At the r2SCAN+U level, BaNd2NiO5 in No. 71 (remark: without LO-TO splitting) shows a maximum zone-center phonon frequency (no LO-TO splitting) of 696 cm⁻¹.
According to HSE06+BSE, Si2CN4 in No. 41 (uniaxial [010] strain of +1%) has a lowest direct exciton binding energy of 1.471 eV and a real part of the complex refractive index at 589 nm with excitonic effects of 1.901.
According to r2SCAN, Ti4GaP in No. 124 has an average imaginary part of the interband relative permittivity (800–2500 nm) of 39.
At the r2SCAN+rVV10 with HSE06 band edges level, Ba on K's site in K2AgSb in Cmcm shows a (+/0) CTL above the VBM of 1.64 eV and a (+/0) CTL below the CBM of 0.05 eV.
At the r2SCAN level, LaFe4Si in No. 65 shows a second-order elastic constant C44 of 51.1 GPa, a second-order elastic constant C55 of 85.7 GPa and a second-order elastic constant C66 of 53.3 GPa.
At the r2SCAN level, RuPtCuSi in No. 216 shows an imaginary part of the interband dielectric function at 3 eV of 11 and an imaginary part of the interband dielectric function at 5 eV of 7.9.
At the PET-MAD-S 1.6 (machine-learned potential) level, W2Ru4IrPt in No. 1 shows a bulk modulus K of 270 GPa.
According to r2SCAN, Tm5Re2O12 in No. 12 has a rigidity modulus of 87.0 GPa, a Young's modulus E of 226 GPa, a Poisson's ratio of 0.30, a density ρ of 9.84 g cm⁻³, a hydrostatic bulk modulus of 190 GPa and a universal elastic anisotropy index of 0.49.
At the r2SCAN level, SrCuF6 in No. 166 shows a density ρ of 4.49 g cm⁻³.
According to r2SCAN+rVV10 with HSE06 band edges, a film of Ti2O(01-11) on InN(10-10) (remark: this method failed a lab check: a barrier's change between two metals on one substrate) has an n-type barrier height of -0.582 eV and a p-type barrier height of 1.27 eV.
At the r2SCAN level, Mn2AsP in No. 59 shows a d_NN(Mn–P) of 2.40 Å and a d_NN(Mn–As) of 2.60 Å.
At the PET-MAD-S 1.6+D3(BJ) (machine-learned potential) level, MgCd2HgSe4 in No. 156 shows a C44 of 13.71 GPa, a Poisson's ratio (Voigt–Reuss–Hill average) of 0.358, a longitudinal wave velocity of the polycrystalline aggregate of 3.538 km/s, a v_t (polycrystal) of 1.666 km/s and an elastic-constant Debye temperature T_D of 183.9 K.
At the r2SCAN+rVV10 level, CdCN2(01-12) on a Ba4Sb2O(001) substrate shows a work of separation of 0.90 J/m2, a shortest distance across the interface of 2.67 Å and an interfacial dipole of 1.15 eV.
At the optPBE-vdW level, a (010) slab of Ag2In5Sn in No. 8 (4.8 Å thick film) (remark: doubtful) shows a density of states N(E) averaged over approximately E_F ± 0.2 eV of 0.412 states/eV per atom.
According to r2SCAN+rVV10, C12H10Cl2CuN2O5 in P-1 has a 2p orbital population per C atom (occupied states) of 2.4, a carbon 2p band centre (filled states only, valence band top at zero) of -5.52 eV, a 2p orbital population per O atom (occupied states) of 4.6, an oxygen 2p band centre (filled states only, valence band top at zero) of -4.57 eV, a 3p orbital population per Cl atom (occupied states) of 5.6 and a chlorine 3p band centre (filled states only, valence band top at zero) of -1.81 eV.
At the r2SCAN level, a (210) slab of Ca3ZnO4 in No. 123 (CaZnO2 termination above Ca2O2, from the bulk band edges) shows a surface EA of 1.23 eV.
At the r2SCAN level, HfTi5C4 in No. 12 shows a plasma energy of 2.14 eV, an RMS Fermi velocity of 2.01 ×10⁵ m/s, a ρ_0λ product of 25.9 ×10⁻¹⁶ Ω m², an ω_p,min of 1.64 eV, an ω_p,max of 2.76 eV and a ρλ product along the best axis of 17.4 ×10⁻¹⁶ Ω m².
At the HSE06 level, Hf2N2Te in Immm shows a calculated bandgap of 1.54 eV.
At the r2SCAN level, a (11-23) slab of Ta2Fe3Ge in No. 166 shows an E_surf of 2.60 J/m2.
According to PET-OMat-S (machine-learned potential), Mo2RhNi5 in No. 38 has a cell volume per atom of 12.3 Å3/atom.
According to r2SCAN+rVV10, Li2PoBr6 in No. 162 has a cell volume per atom of 28.0 Å3/atom.
At the r2SCAN level, a (010) slab of wurtzite-stannite Cu2HgSiS4 (2 S termination above 2 Cu, from the bulk band edges) shows a surface IP of 5.19 eV.
According to r2SCAN+rVV10 with HSE06 band edges, interstitial O in anti-CdCl2-type Cs2O in R-3m (in the growth that favours it most) (remark: further charges may be stable) has a formation energy ΔE_f with the Fermi level at the center of the bandgap of 0.29 eV.
According to r2SCAN+U, the (010) surface of Fe10O11 in P-1 (ending in O over Fe and O, from the bulk band edges) has a surface EA of 3.71 eV.
According to r2SCAN, Ga3AlAs3Sb in Amm2 has a lowest optical phonon frequency at Γ (imaginary shown as negative) of 53.02 cm⁻¹.
At the r2SCAN level, CaAg5F8 in No. 82 shows a Weiss constant θ of 9.9 K.
At the r2SCAN+SOC level, electrons as charge carriers in BaLa2ZnO5 in No. 140 shows a maximum S²σ/τ at 300 K of 4.8 ×10¹⁰ W/(m K² s), a maximum S²σ/τ at 600 K of 12 ×10¹⁰ W/(m K² s) and a maximum S²σ/τ at 900 K of 19 ×10¹⁰ W/(m K² s).
At the r2SCAN level, Ba2AgAl4Ge3 in P-4m2 shows a worst-axis resistivity scaling figure of merit ρ_0 × λ of 97.5 ×10⁻¹⁶ Ω m².
According to r2SCAN+rVV10, Na2UO4 in No. 10 has a density ρ of 5.51 g cm⁻³ and a crystal binding energy relative to isolated atoms of 5.61 eV atom⁻¹. Experiment gives Na2UO4 (phase not stated) a density of 5.51 g/cm³.
According to r2SCAN, Cu2Al2SeS3 in No. 5 (T/K = 600) has a phonon thermal conductivity (κ_ph) of 2.7 W m-1 K-1, a lattice thermal conductivity κ_l in the absence of isotopic disorder of 2.7 W m-1 K-1, a κ_L at 100 nm grain size of 1.5 W m-1 K-1, a lattice thermal diffusivity (D_lat) of 1.3 mm²/s, a volumetric specific heat at constant volume of 2.09 MJ/(m³ K) and a C_v-weighted anharmonic phonon linewidth as % of frequency of 5.7.
At the r2SCAN level, EuGa2As2O7 in No. 155 shows an electron effective mass in the ab plane of 1.2 m_0 and a m_e*[001] of 27 m_0.
At the HSE06 level, SrCu3Ag2 in Imm2 shows a density of states N(E) averaged over approximately E_F ± 0.4 eV of 0.340 states/eV per atom, a maximum phonon frequency at Γ (simulation cell) of 216.5 cm⁻¹ and a formation energy referenced to the F-43m phases of SrAg5 and SrCu5 of 42.46 meV per atom.